In2ZnAg3 in C2/c; DFT (r2SCAN); energy above hull (E_hull) 49 meV per atom; cohesion energy 2.49 eV/atom; density of states at the Fermi level 0.27 per eV per atom; bare Sommerfeld coefficient 3.84 mJ/(mol K²); mass density 9.00 g/cc